Calculated properties

compound  space group  theory  remark  result
intermetallic FePdNi6  P4/mmm, No. 123  DFT-PBEsol  -  unit cell volume 88.39 Å³; number of atoms in the cell 8
rubidium lithium tin oxide Rb2Li14Sn3O14  Immm, No. 71  DFT (r2SCAN)  -  unit cell volume (66 atoms) 695.6 Å³
zinc cadmium actinium oxide ZnCdAc4O8  Cmmm, No. 65  hybrid DFT (HSE06)  -  unit cell volume 440.2 Å³; number of formula units Z 2
Mg3O2Se  P-3m1, No. 164  WC  -  unit cell volume 76.69 Å³; number of formula units Z 1
La5AgPb3  P63/mcm  r²SCAN+SOC  -  unit cell volume 583.9 Å³; number of atoms in the cell 18
Sn3C2Ge  P63mc  DFT (LDA)  -  unit cell volume 224.2 Å³; number of atoms in the cell 12
BiSbP2S2  P1, No. 1  optB88-vdW  -  unit cell volume 168.8 Å³; number of formula units Z 1
intermetallic Fe2PtNi  Pmmm, No. 47  EAM (force field)  -  unit cell volume (Z = 1) 47.31 Å³
aluminum indium gallium nitride AlIn6GaN8  P3m1, No. 156  DFT (r2SCAN)  -  unit cell volume 230.4 Å³; number of formula units Z 1
intermetallic V3CrFe2  P4/mmm, No. 123  DFT (r2SCAN)  -  unit cell volume (6 atoms) 76.80 Å³
Ca5ZnFe6Te6O36  P3, No. 143  r²SCAN+U  -  unit cell volume (Z = 1) 667.4 Å³
Cd2Hg2S3Se  Amm2, No. 38  DFT (r2SCAN)  -  unit cell volume 424.7 Å³; number of formula units Z 2; volume per atom 26.54 Å³
PbLaScO4  I4mm  DFT-PBEsol  -  unit cell volume (Z = 2) 203.7 Å³; volume per atom 14.55 Å³
AcOBr  P4/nmm  rev-vdW-DF2  -  unit cell volume (6 atoms) 138.2 Å³; volume per atom 23.03 Å³
HfO2  P3121  SevenNet-l3i5 (machine-learned potential)  -  unit cell volume (9 atoms) 225.5 Å³; volume per atom 25.06 Å³
Ba5SrGaBiO2  Pmm2, No. 25  DFT (r2SCAN)  -  unit cell volume (Z = 1) 314.9 Å³; volume per atom 31.49 Å³
SrCuZn(PO4)2  P-1, No. 2  DFT (r2SCAN)  -  unit cell volume 303.2 Å³; number of atoms in the cell 26
SrAl2Ge2O8  P-3, No. 147  rigid-ion Morse (force field)  -  unit cell volume 187.1 Å³; number of atoms in the cell 13
tungsten molybdenum carbide WMo2C3  P63/mmc, No. 194  DFT (r2SCAN)  -  unit cell volume (Z = 2) 126.7 Å³
PrSF  P4/nmm, No. 129  r²SCAN+rVV10  -  unit cell volume (Z = 2) 109.6 Å³
Zr2Ni2Pd  Immm  DFT (r2SCAN)  -  unit cell volume (10 atoms) 160.9 Å³; volume per atom 16.09 Å³
L10 PdCd  -  r²SCAN+D3(BJ)-ATM  -  unit cell volume 33.43 Å³; number of atoms in the cell 2
LuHTe  P-6m2, No. 187  DFT-PBE  -  unit cell volume (Z = 1) 55.35 Å³
Ga4AlN2P3  R3m  DFT (LDA)  -  unit cell volume (hexagonal axes, Z = 3) 481.7 Å³
Al  Fm-3m  DFT (r2SCAN)  -  unit cell volume 63.75 Å³; number of atoms in the cell 4
Zr5C4  R-3m  MACE-MPA-0 (machine-learned potential)  -  unit cell volume (hexagonal axes, Z = 3) 394.0 Å³
intermetallic VPdAu  Pmmm, No. 47  PET-OMat-S (machine-learned potential)  -  unit cell volume 91.64 Å³; number of atoms in the cell 6
rhombohedral Lu6MoO12  -  DFT-PBEsol  -  unit cell volume (hexagonal axes) 716.8 Å³; number of atoms in the cell 57
Sb3S4Cl  C2/m, No. 12  hybrid DFT (HSE06)  -  unit cell volume 947.2 Å³; number of atoms in the cell 32
Mn3Fe2  P4132  DFT (r2SCAN)  -  unit cell volume 262.6 Å³; number of atoms in the cell 20
Pb2Sb2O4IBr  Pm, No. 6  DFT (LDA)  doubtful: it relaxed to a cell whose proportions differ from the given one's by over 8%  unit cell volume 220.9 Å³; number of formula units Z 1; volume per atom 22.09 Å³
NaCl-type mercury polonide  -  DFT (r2SCAN)  -  unit cell volume 244.4 Å³; number of atoms in the cell 8; volume per atom 30.55 Å³